alpha-ZnP2O6 (C2/c, no. 15) was studied in r2SCAN (remark: without LO-TO splitting), where its highest Γ-point phonon frequency equals 1260 cm⁻¹.

Within r2SCAN, BaSrSnGe (Amm2) is found to have a density of electronic states at εF of 0.29 per eV per atom.